Compound; Space group; Method; Remark; Result
monoclinic PtSn₂S₆; #12; r2SCAN+rVV10; without LO-TO splitting; highest phonon wavenumber at q = 0 (without LO–TO splitting) 342 cm-1
orthorhombic CuAuNi₂; #65; HSE06 hybrid DFT; doubtful; lowest q = 0 optical phonon frequency ν_opt (minus sign if imaginary) 80.43 cm-1